NiRhAl2 in Fm-3m by DFT-r2SCAN → total magnetic moment per formula unit 0.00 μB
CuMoO3 in C2/c, monoclinic by r²SCAN+U → total magnetic moment per formula unit 1.0 μB